DFT results

Task: estimate the r²SCAN result for Ca<sub>3</sub>VN<sub>3</sub> in Cmcm, No. 63.
Answer: hull distance 0.0 meV per atom, cohesive energy E<sub>c</sub> 4.88 eV/atom and density 3.20 g/cc

Q: What does r2SCAN+rVV10 give for K3Gd3P4S16 in C2/c?
A: The hull distance is 0.0 meV per atom, the cohesive energy E<sub>c</sub> is 4.30 eV/atom and the density is 3.04 g/cc.

Task: estimate the r2SCAN+U result for TiNb3O6 in R-3.
Answer: hull distance 0.0 meV per atom and density 5.36 g/cc

Task: estimate the r²SCAN result for Sr<sub>2</sub>CaIrO<sub>6</sub> in P2<sub>1</sub>/c, No. 14.
Answer: hull distance 0.0 meV per atom, cohesive energy E<sub>c</sub> 5.35 eV/atom, density 6.07 g/cc and formation energy per atom including spin-orbit coupling -2.375 eV/atom

Task: estimate the r2SCAN+U result for NaLuFeO<sub>3</sub> in Cmcm, No. 63.
Answer: hull distance 236 meV per atom and density 5.36 g/cc

Q: What does r2SCAN+rVV10 give for KRuCl<sub>4</sub> in P-1, No. 2?
A: The hull distance is 19 meV per atom, the cohesive energy E<sub>c</sub> is 3.47 eV/atom and the density is 3.20 g/cc.

Task: estimate the r²SCAN result for beta-aluminum hydride.
Answer: hull distance 10 meV per atom, cohesive energy E<sub>c</sub> 2.71 eV/atom and density 1.09 g/cc
When AlH3 (R-3c) is measured, the cohesive energy is 2.67 eV per atom. When AlH3 (α, R-3c) is measured, the density is 1.477 g/cm³.

Q: What does r2SCAN+U+rVV10 give for Rb2MoBrCl6 in P1?
A: The hull distance is 141 meV per atom and the density is 2.98 g/cc.

Task: estimate the r2SCAN+rVV10 result for Zn2PaBr8 in C2/m.
Answer: hull distance 62 meV per atom, cohesive energy E<sub>c</sub> 3.26 eV/atom, density 4.18 g/cc and formation energy per atom including spin-orbit coupling -1.253 eV/atom

Q: What does r2SCAN+U+rVV10 give for FeBr<sub>2</sub>·4H<sub>2</sub>O in P2<sub>1</sub>/c, No. 14?
A: The hull distance is 0.0 meV per atom and the density is 2.78 g/cc.

Q: What does r2SCAN+rVV10 give for FrAgS in Cmcm?
A: The hull distance is 0.0 meV per atom, the density is 5.94 g/cc and the formation energy per atom including spin-orbit coupling is -0.764 eV/atom.

Q: What does r2SCAN+rVV10 give for Rb<sub>3</sub>Sm<sub>3</sub>ZrSe<sub>8</sub> in R-3m, No. 166 (remark: 4f levels left out)?
A: The hull distance is 13 meV per atom and the density is 4.91 g/cc.

Q: What does r²SCAN give for Rb<sub>4</sub>CaNp<sub>3</sub>O<sub>12</sub> in Im-3m, No. 229?
A: The hull distance is 0.0 meV per atom, the cohesive energy E<sub>c</sub> is 5.51 eV/atom, the density is 6.67 g/cc and the formation energy per atom including spin-orbit coupling is -2.935 eV/atom.

Task: estimate the r²SCAN result for BIBO (bismuth triborate).
Answer: hull distance 12 meV per atom, cohesive energy E<sub>c</sub> 6.09 eV/atom, density 4.93 g/cc and formation energy per atom including spin-orbit coupling -2.246 eV/atom
Measurements on BiB3O6 (C2) find a density of 5.033 g/cm³ (α, single crystal).

Q: What does r²SCAN give for Sr<sub>2</sub>MgH<sub>6</sub> in P-3m1, No. 164?
A: The hull distance is 5 meV per atom, the cohesive energy E<sub>c</sub> is 2.69 eV/atom and the density is 3.15 g/cc.

Q: What does r²SCAN give for Ba<sub>2</sub>TaO<sub>3</sub>N in Cmcm, No. 63?
A: The hull distance is 0.0 meV per atom, the cohesive energy E<sub>c</sub> is 6.37 eV/atom, the density is 7.54 g/cc and the formation energy per atom including spin-orbit coupling is -2.748 eV/atom.